DFT results

When La6SbAs3S2 (C2/m, no. 12) is calculated with r2SCAN+rVV10, the DOS at EF with SOC is 0.32 per eV per atom.
When Sr4NiAu (C2/c, no. 15) is calculated with DFT-r2SCAN, the DOS at EF with SOC is 0.64 per eV per atom.
We ran DFT-r2SCAN on SrCeI4 (C2/c, no. 15) and found that its DOS at EF with SOC is 0.68 per eV per atom.
We ran DFT-r2SCAN on Co2Ta11Se8 (Pnnm, no. 58) and found that its DOS at EF with SOC is 0.44 per eV per atom.
When Sr3Pt2Zn3 (Cmcm) is calculated with DFT-r2SCAN, the DOS at EF with SOC is 0.51 per eV per atom.
We ran DFT-r2SCAN on Sr2Au3Al4Sb (P-4m2) and found that its DOS at EF with SOC is 0.41 per eV per atom.
We ran DFT-r2SCAN on Ca2Ag2Au15 (R-3m, no. 166) and found that its DOS at EF with SOC is 0.25 per eV per atom.
We ran r2SCAN+rVV10 on Ba4BiTe3 (Pm-3m, no. 221) and found that its DOS at EF with SOC is 0.38 per eV per atom.
When Rb3Np2ZrS6 (C2/m, no. 12) is calculated with r2SCAN+rVV10, the DOS at EF with SOC is 0.31 per eV per atom.
When Nb2Ru5Ir (Pbam) is calculated with DFT-r2SCAN, the DOS at EF with SOC is 0.98 per eV per atom and the cohesive energy including spin-orbit coupling is 6.46 eV per atom.
When Rh2PtIn3 (P-3m1, no. 164) is calculated with DFT-r2SCAN, the DOS at EF with SOC is 0.52 per eV per atom.
We ran r2SCAN+rVV10 on Y5NiBi2 (Pnma, no. 62) and found that its DOS at EF with SOC is 0.57 per eV per atom.
When TaNiSi (P2_1/m, no. 11) is calculated with DFT-r2SCAN, the DOS at EF with SOC is 0.57 per eV per atom and the cohesive energy including spin-orbit coupling is 6.24 eV per atom.
When Pa2ScB6C3 (P6/mmm) is calculated with DFT-r2SCAN, the DOS at EF with SOC is 0.50 per eV per atom.
When HfBi2 (I4/mcm) is calculated with r2SCAN+rVV10, the DOS at EF with SOC is 0.44 per eV per atom.
We ran r2SCAN+rVV10 on SrPdBi2 (Cmcm, no. 63) and found that its DOS at EF with SOC is 0.37 per eV per atom.
When HfTi2Au6 (C2/m, no. 12) is calculated with DFT-r2SCAN, the DOS at EF with SOC is 0.65 per eV per atom.
We ran DFT-r2SCAN on MoCr4Pt (F-43m) and found that its DOS at EF with SOC is 0.93 per eV per atom.
When WAlSi (Fdd2) is calculated with DFT-r2SCAN, the DOS at EF with SOC is 0.42 per eV per atom and the cohesive energy including spin-orbit coupling is 5.49 eV per atom.
We ran DFT-r2SCAN on MgAuIn2 (Cmcm) and found that its DOS at EF with SOC is 0.33 per eV per atom.
When HfZn3 (P6_3/mmc, no. 194) is calculated with DFT-r2SCAN, the DOS at EF with SOC is 0.45 per eV per atom and the cohesive energy including spin-orbit coupling is 2.84 eV per atom.
When MgTi2FeIr2Ga2 (P-4m2, no. 115) is calculated with DFT-r2SCAN, the DOS at EF with SOC is 0.47 per eV per atom.
We ran r2SCAN+rVV10 on VTe5 (Cmcm, no. 63) and found that its DOS at EF with SOC is 0.13 per eV per atom.
We ran DFT-r2SCAN on MoPt2Zn (P4/mmm, no. 123) and found that its DOS at EF with SOC is 0.47 per eV per atom.